Formula  Space group  Theory  Result
hexagonal Hf3AgB4Bi2  P-6m2, no. 187  DFT-PBEsol  conventional cell volume 157.9 Å³; number of formula units Z 1
rock-salt CsF  Fm-3m  PBE0  volume of the conventional unit cell 223.2 Å³; number of atoms in the cell 8; volume per atom 27.90 Å³